Computed values

Task: estimate the r²SCAN result for monoclinic Co2SiZr2 (C2/c, No. 15).
Answer: g(EF) 0.91 per eV per atom

Q: What does r²SCAN give for tetragonal Ni3Pt12Ru (P4/mmm, No. 123)?
A: The average Bader volume of Ni is 9.9 Å³, the average Bader volume of Ru is 13.0 Å³ and the average Bader volume of Pt is 15.8 Å³.

Q: What does r²SCAN give for monoclinic Ag3Sb2Sr (11-2) (C2/m, No. 12)?
A: The work function φ is 4.1 eV.

Task: estimate the r2SCAN+rVV10 result for triclinic Ag2AsS4Te (P1, No. 1).
Answer: perceptual lightness L* 59, CIELAB a* -3, b* -2 and C* 3

Task: estimate the r²SCAN result for Mo4Fe2N (Fd-3m).
Answer: g(EF) 0.72 per eV per atom

Task: estimate the r²SCAN result for cubic Fe4MnSc (F-43m, No. 216).
Answer: Sc local moment -0.52 μ_B, Mn local moment 3.84 μ_B and Fe local moment 2.63 μ_B

Q: What does r²SCAN give for monoclinic C3In3Mo4Sc2 (C2/c, No. 15)?
A: The dNN(Mo–C) is 2.09 Å, the dNN(Sc–C) is 2.28 Å and the minimum In–In interatomic distance is 2.98 Å.

Task: estimate the r²SCAN result for orthorhombic B2RhRu2Y (Cmmm, No. 65).
Answer: electric field gradient Vzz at Rh -7.18 ×10²¹ V/m², η of the EFG at Rh 0.79, electric field gradient Vzz at B 0.35 ×10²¹ V/m², η of the EFG at B 0.14, B quadrupolar coupling magnitude 0.340 MHz and highest B NQR frequency 0.171 MHz

Task: estimate the HSE result for cubic N12P6SZn4 (I-43m, No. 217) (-4.5% strain applied along the [111] axis).
Answer: electron effective mass 1.04 m₀

Q: What does r²SCAN give for tetragonal EuPd2Si2 (I4/mmm, No. 139)?
A: The imaginary dielectric function ε2 (interband only) at 0.5 eV is 79, the imaginary dielectric function ε2 (interband only) at 0.75 eV is 53, the imaginary dielectric function ε2 (interband only) at 1 eV is 37, the imaginary dielectric function ε2 (interband only) at 1.25 eV is 20, the imaginary dielectric function ε2 (interband only) at 1.5 eV is 14 and the imaginary dielectric function ε2 (interband only) at 2 eV is 8.0.

Q: What does r²SCAN give for the (0001) surface of Y2O2(CN2) (P63/mmc) (ending in O over Y)?
A: The depth of empty surface states below the conduction band minimum is 0.16 eV and the mean in-plane tensile surface stress is 4.6 N/m.

Task: estimate the r²SCAN result for tetragonal GeHfO3 (P4mm, No. 99).
Answer: computed electronic band gap 1.7 eV

Task: estimate the r²SCAN result for monoclinic F6FrIr (C2/m, No. 12).
Answer: total magnetic moment per atom 0.0 Bohr magnetons per atom

Q: What does HSE give for a Cl dopant on a S site (ClS) in monoclinic Ag4Rb2S3 (C2/m, No. 12) (lattice site 4i, frac. coords [0.36, 0, 0.46])?
A: The (+/0) level relative to the valence band maximum is 0.92 eV and the (+/0) level's depth below the conduction band minimum is 0.02 eV.

Q: What does r²SCAN give for V2Cr4Al3C3 (C2/c)?
A: The elastic constant C44 is 132 GPa, the elastic constant C55 is 133 GPa, the elastic constant C66 is 138 GPa, the elastic constant C15 is 0.6 GPa, the elastic constant C25 is 1.0 GPa and the elastic constant C35 is 3.0 GPa.

Task: estimate the DD-PBE0 result for rhombohedral HHfITe (R3m, No. 160) ([1-100]–[0001] shear strain: +2.25%).
Answer: computed electronic band gap 2.0 eV

Q: What does r²SCAN give for hexagonal B2Ir3Pu (P6/mmm, No. 191)?
A: The σ_abs/V for a small spherical nanoparticle in water at λ = 400–700 nm is 12 μm²/μm³ and the σ_abs/V for a small spherical nanoparticle in water at λ = 700–1350 nm is 4.5 μm²/μm³.

Task: estimate the r²SCAN result for orthorhombic CrHf2N4Ti (Pmm2, No. 25) (under biaxial strain of +0.8% in the (100) plane).
Answer: total magnetic moment per atom 0.3 Bohr magnetons per atom

Q: What does GGA-PBEsol give for L12 Rh3Ti (+3% strain along [001], no Poisson relaxation)?
A: The computed electronic band gap is 0.0 eV.
When unstrained Rh3Ti (Pm-3m) is measured, the band gap is 0 eV (a metal, no gap).

Task: estimate the r2SCAN+rVV10 result for cubic AlCl6KRb2 (Fm-3m, No. 225).
Answer: ΔE_hull 24 meV atom⁻¹, energy of cohesion 3.57 eV/atom and theoretical density 2.64 g/cm³

Q: What does r2SCAN+rVV10 give for triclinic AgBSe2 (P-1, No. 2)?
A: The average Bader volume of Ag is 25.6 Å³, the average Bader volume of B is 7.7 Å³ and the average Bader volume of Se is 32.9 Å³.

Task: estimate the r2SCAN+U+rVV10 shifted to the HSE06 gap result for orthorhombic CrI2 (Cmc21, No. 36).
Answer: long-wavelength limit of the optical refractive index n∞ 2.16, high-frequency dielectric constant ε∞ 4.69, n(589 nm) 2.29, static electronic birefringence 0.145, optical anisotropy Δn (589 nm) 0.142 and photon energy hν at the 1 per micron onset of direct absorption 2.61 eV

Q: What does r2SCAN+rVV10 give for rhombohedral I8Mg3Sr (R-3m, No. 166)?
A: The Mg quadrupolar coupling magnitude is 1.24 MHz and the highest Mg NQR frequency is 0.345 MHz.

Q: What does r²SCAN give for tetragonal Co2Ge2Y (I4/mmm, No. 139)?
A: The first moment of the normalized yttrium partial phonon density of states is 132 cm⁻¹, the first moment of the normalized cobalt partial phonon density of states is 209 cm⁻¹ and the first moment of the normalized germanium partial phonon density of states is 197 cm⁻¹.

Task: estimate the r²SCAN result for hexagonal NiPPd (P-62m, No. 189).
Answer: R at λ = 450 nm 47 %, R at λ = 550 nm 46 %, R at λ = 633 nm 52 % and R at λ = 650 nm 52 %

Q: What does r²SCAN give for triclinic AgBaO8W2 (P-1, No. 2)?
A: The bulk-to-shear modulus ratio is 2.13, the longitudinal sound velocity is 3.95 km s⁻¹, the transverse wave speed cT is 2.12 km s⁻¹, the average elastic wave velocity vm is 2.37 km s⁻¹, the TD is 284 K and the minimum phonon thermal conductivity is 0.74 W/mK.

Task: estimate the r²SCAN result for monoclinic Dy2OS2 (P21/c, No. 14).
Answer: elastic constant C11 156 GPa, elastic constant C12 71.6 GPa, elastic constant C13 57.8 GPa, elastic constant C22 167 GPa, elastic constant C23 84.1 GPa and elastic constant C33 161 GPa

Task: estimate the r²SCAN result for monoclinic Bi2O12PdSe4 (P21/c, No. 14).
Answer: wavenumber ν̃ of the most intense IR line 616 cm⁻¹, intensity of the strongest infrared line 2384 km/mol, total intensity of the IR-active modes 13564 km/mol and highest infrared-active longitudinal optical mode frequency 834 cm⁻¹

Task: estimate the r2SCAN+rVV10 result for tetragonal BCHf4 (I41md, No. 109).
Answer: volume per atom 17 Å³/atom

Q: What does r²SCAN give for CuAl5 (P4/mmm)?
A: The elastic constant C11 is 160 GPa, the elastic constant C12 is 81.9 GPa, the elastic constant C13 is 68.4 GPa, the elastic constant C33 is 165 GPa, the elastic constant C44 is 35.4 GPa and the elastic constant C66 is 50.1 GPa.

Task: estimate the r2SCAN+U shifted to the HSE06 gap result for monoclinic LaNiO6SrTa (Cm, No. 8).
Answer: RI at 589 nm (along c) 2.13, real part of the refractive index for E ∥ b at 589 nm 2.15 and n(589 nm) for E ⊥ bc 2.18

Q: What does r²SCAN give for orthorhombic Ca2Ge3Ni (Pmm2, No. 25)?
A: The volume per atom is 21 Å³/atom.